DFT results

Formula; Symmetry; Method; Result
ZrHfC; #31; LDA; unit cell volume (Z = 2) 95.91 Å³
Li2TaSbO6; R-3; PBE; "volume of the unit cell (hexagonal axes) 324.0 Å³; number of atoms in the cell 30"
Ag2InGaSe4; I-42m; r2SCAN; "unit-cell volume 421.9 Å³; number of formula units Z 2; volume per atom 26.37 Å³"
ScMnSi; P4/nmm; r2SCAN; "unit-cell volume 96.70 Å³; number of formula units Z 2"
SnCaO3; #148; rigid-ion Morse (force field); "unit cell volume (hexagonal axes) 401.2 Å³; number of atoms in the cell 30; volume per atom 13.37 Å³"
Co4Cs3O8; #3; r2SCAN+U; "conventional cell volume 283.2 Å³; number of atoms in the cell 15; volume per atom 18.88 Å³"
TiAs; #187; HSE12s; "unit-cell volume (Z = 1) 34.49 Å³; volume per atom 17.25 Å³"
Mg5La; #191; r2SCAN; "unit cell volume 157.6 Å³; number of formula units Z 1"
SnNiO3; #148; PBE; "volume of the unit cell (hexagonal axes) 345.0 Å³; number of atoms in the cell 30"
Zn4Sc; #139; PBEsol; "cell volume V (10 atoms) 155.5 Å³; volume per atom 15.55 Å³"
CdSr2BaTe4; #65; SCAN; "volume of the unit cell 584.9 Å³; number of atoms in the cell 16"
In4Na2I3Cl3; #5; r2SCAN; "unit cell volume 787.0 Å³; number of formula units Z 2; volume per atom 32.79 Å³"
Mg2Ge2C2SeS; #42; PBE+D3; "cell volume V (32 atoms) 562.8 Å³; volume per atom 17.59 Å³"
inverse perovskite PbBa3O; -; PBEsol; "volume of the conventional unit cell (5 atoms) 162.1 Å³; volume per atom 32.41 Å³"
WMg3N4; #31; r2SCAN; cell volume V (Z = 2) 205.4 Å³
CuTi; #12; PBE; unit-cell volume (20 atoms) 301.2 Å³
GeIrO3; R-3; r2SCAN; "conventional cell volume (hexagonal axes, 30 atoms) 441.6 Å³; volume per atom 14.72 Å³"
β-PbO2; -; HSE06; "unit cell volume 83.22 Å³; number of atoms in the cell 6"
CuPt4RhFe2; #99; r2SCAN; unit-cell volume (Z = 1) 112.0 Å³
ZnAu2GeTe4; #82; BLYP; volume of the unit cell (16 atoms) 535.9 Å³
Zr5Ge3; P63/mcm; r2SCAN; "volume of the conventional unit cell 317.9 Å³; number of formula units Z 2"
TaSTe; P-6m2; r2SCAN+D3(BJ); cell volume (Z = 2) 137.1 Å³
Al2AsP; P-4m2; r2SCAN+rVV10; volume of the conventional unit cell (4 atoms) 86.16 Å³
PdFr2Br2Cl2; #25; r2SCAN+rVV10; "conventional cell volume (Z = 1) 282.2 Å³; volume per atom 40.31 Å³"